Formula	Space group	Functional	Result
Zn2SO	Pm, no. 6	PBEsol+D3	volume of the conventional unit cell 177.2 Å³; number of formula units Z 3
TaNb3C4	P-6m2, no. 187	MACE-MPA-0 (machine-learned potential)	cell volume V 105.2 Å³; number of atoms in the cell 8
Sn5Te6	C2/m, no. 12	r2SCAN+rVV10	unit cell volume (Z = 2) 707.1 Å³
SnCSi6	P-42m, no. 111	SevenNet-l3i5 (machine-learned potential)	conventional cell volume (Z = 1) 152.3 Å³
Sc8CN3	R-3m, no. 166	r²SCAN	conventional cell volume (hexagonal axes, Z = 3) 588.2 Å³
NaVS3	R3c	GGA-PBEsol	unit cell volume (hexagonal axes, 30 atoms) 568.0 Å³
TaTiN2	P-6	MACE-MPA-0 (machine-learned potential)	unit cell volume (12 atoms) 128.8 Å³
VWRhAg	Pmmm, no. 47	HSE12	cell volume V (4 atoms) 58.00 Å³
Ta2Nb2S7Se	P3m1	rVV10	volume of the unit cell 243.5 Å³; number of formula units Z 1
Cs2H6GeO6	R-3, no. 148	r²SCAN	unit cell volume (hexagonal axes) 571.7 Å³; number of formula units Z 3
In3GaN4	Cm, no. 8	MACE-MPA-0 (machine-learned potential)	unit-cell volume 239.1 Å³; number of formula units Z 2
SiGe	Pmma, no. 51	PET-OMAD-S (machine-learned potential)	unit-cell volume 255.2 Å³; number of atoms in the cell 12; volume per atom 21.27 Å³
Co4HfTaSi4	Cmmm, no. 65	LDA	volume of the conventional unit cell (20 atoms) 249.0 Å³; volume per atom 12.45 Å³
alpha-Zr	P63/mmc	vdW-DF2	volume of the unit cell 49.27 Å³; number of atoms in the cell 2; volume per atom 24.64 Å³
Co2PtCu2	R-3m, no. 166	SevenNet-0 (machine-learned potential)	cell volume (hexagonal axes) 187.1 Å³; number of atoms in the cell 15
SrZn2Sb2	P-3m1	GGA-PBEsol	conventional cell volume (Z = 1) 131.2 Å³
SnSbSe2	P2_1/m, no. 11	SevenNet-l3i5 (machine-learned potential)	volume of the unit cell 231.2 Å³; number of atoms in the cell 8
CrCu3Se4	P-43m, no. 215	MS-B86bl	cell volume V (Z = 1) 177.1 Å³; volume per atom 22.14 Å³
ZnIn2TiO6	R3, no. 146	vdW-DF-cx	conventional cell volume (hexagonal axes, 30 atoms) 347.9 Å³
SnAs3	R-3m	r²SCAN	unit cell volume (hexagonal axes, 24 atoms) 585.8 Å³
LaNiO3	Imma, no. 74	GGA-PBEsol	conventional cell volume (20 atoms) 218.7 Å³
Ti2MnBe	Fm-3m, no. 225	r²SCAN	unit cell volume 206.7 Å³; number of atoms in the cell 16
titanium(III) oxide chloride	Pmmn, no. 59	MS2	volume of the conventional unit cell (Z = 2) 108.7 Å³
ZrCu	P4/nmm, no. 129	PET-OMat-S (machine-learned potential)	cell volume (4 atoms) 69.93 Å³